{"formula": "ordered Sn0.375Ge0.625", "sg": "P3m1", "xc": "SevenNet-l3i5 (machine-learned potential)", "unit cell volume [Å³]": 224.9, "number of atoms in the cell": 8}